* Mg<sub>5</sub>Fe<sub>3</sub>H<sub>20</sub> (I-4, no. 82): PBEsol modulus of rigidity 44 GPa, tensile modulus 108 GPa